Rb2MgThTe4 (P2/m)
functional: r²SCAN+rVV10
energy above hull: 32 meV/atom
cohesive energy: 3.80 eV/atom
density: 5.26 g/cm³
formation energy with spin-orbit coupling: -1.318 eV/atom

TiW3N4 (Pm-3m)
functional: r2SCAN
mean Bader basin volume (Ti): 7.8 Å³
mean Bader basin volume (W): 11.1 Å³
mean Bader basin volume (N): 9.6 Å³